DFT results

HSE06 predicts that Ga3AlN2P2 (Cm) has a unit cell volume of 243.8 Å³ and a number of formula units Z of 2.
PBEsol gives Cs2LiInCl6 (P-3m1) a unit cell volume of 280.8 Å³, a number of formula units Z of 1 and a volume per atom of 28.08 Å³.